At the r²SCAN level, the Sc-Al compound Sc$_{2}$Al in P6$_{3}$/mmc, hexagonal (remark: the magnetic order is undecided) shows a net magnetic moment of 0.8 μB/formula unit. At the r2SCAN+D3(BJ) level, CuZrF6 in R-3 (remark: another spin order may be lower) shows a net magnetic moment of 1.00 μB/formula unit. According to r²SCAN, CeMgSn in Pnma has a net magnetic moment of 1.9 μB/formula unit. According to r²SCAN, WZn2Ga in P4/mmm (remark: the magnetic order is undecided) has a net magnetic moment of 0.00 μB/formula unit.